At the r2SCAN meta-GGA level, Si4GeC3 (space group P-43m) (+0.8% biaxial strain in the (001) plane) shows a density of states within about 0.2 eV of the Fermi level of 0.108 states/eV per atom, an energy relative to the unstrained cell of 1.617 meV/atom and a mean in-plane stress, positive in tension of 2.536 GPa.
At the r2SCAN meta-GGA level, a (010)-oriented film of TiMo3 (about 9 Å thick ({110} on the underlying cubic axes), with Al for the outermost Ti) shows a density of states within about 0.2 eV of the Fermi level of 0.687 states/eV per atom.
At the DFT-LDA level, VClBr3 (space group Pmn21) (at 2 GPa) shows a density of states within about 0.2 eV of the Fermi level of 0.881 states/eV per atom, a spin polarisation near the Fermi level of 100 % and a largest spin moment on one atom of 1.045 μB.
According to SOGGA, the (100) surface of LaCo2P2 (space group P4/nmm) (4.0 Å film) has a density of states within about 0.2 eV of the Fermi level of 0.790 states/eV per atom, a spin polarisation near the Fermi level of -34.22 % and a largest spin moment on one atom of 0.879 μB.
According to rSCAN, A15 Nb3Si (space group Pm-3n) has a density of states within about 0.2 eV of the Fermi level of 1.303 states/eV per atom.
According to HSE06 hybrid DFT, Hf6ZnBi2 (space group P-62m) has a density of states within about 0.2 eV of the Fermi level of 0.344 states/eV per atom, a shear modulus (Hill average) of 63.04 GPa, a Young's modulus (Hill average) of 159.8 GPa, an elastic constant C11 of 206.9 GPa, an elastic constant C12 of 82.65 GPa and an elastic constant C13 of 77.70 GPa.
At the DFT (PBEsol) level, Ti3V2 (space group R-3m) shows a density of states within about 0.2 eV of the Fermi level of 1.578 states/eV per atom.
At the DFT-LDA level, HfTaNbIr (space group F-43m) shows a density of states within about 0.2 eV of the Fermi level of 0.752 states/eV per atom and a mean Fermi velocity of 3.745 10⁵ m/s.
At the HSE06 hybrid DFT level, FePdNi (space group I4mm) shows a density of states within about 0.2 eV of the Fermi level of 0.444 states/eV per atom, a spin polarisation near the Fermi level of -52.20 % and a largest spin moment on one atom of 3.369 μB.
At the HSE06 hybrid DFT level, SrCaCd2Sn2 (space group P3m1) (on the lattice of SrCaZn2Sn2) (remark: doubtful: it relaxed to a cell whose proportions differ from the given one's by over 8%) shows a density of states within about 0.2 eV of the Fermi level of 0.218 states/eV per atom.
At the MS-PBEl level, V2Ga (space group I4/mmm) (on the lattice of V2Al) shows a density of states within about 0.2 eV of the Fermi level of 0.820 states/eV per atom and a mean Fermi velocity of 2.955 10⁵ m/s.
At the LAK level, MoIr3Co2 (space group P-6m2) (on the lattice of MoCu3Co2) shows a density of states within about 0.2 eV of the Fermi level of 0.614 states/eV per atom, a spin polarisation near the Fermi level of -37.07 % and a largest spin moment on one atom of 2.019 μB.